First-principles data

## Ga6NP5 [C222]
DFT (PBEsol) results
unit cell volume (Z = 2): 448.6 Å³